| Formula | Symmetry | Theory | Result |
|---|---|---|---|
| Co4Ni15Pt | P4/mmm, No. 123 | r2SCAN meta-GGA | μ0M 1.04 T; spin polarisation P(EF) -74 % |
| LaY2Ni9 | R-3m, No. 166 | r2SCAN meta-GGA | μ0M 0.11 T; spin polarisation P(EF) -39 % |
| Mn3F8 | Cc, No. 9 | r²SCAN+U+rVV10 | μ0M 1.05 T |
| Pd5Pt4Zn | Pmmm, No. 47 | r2SCAN meta-GGA | μ0M 0.084 T; spin polarisation P(EF) -13 % |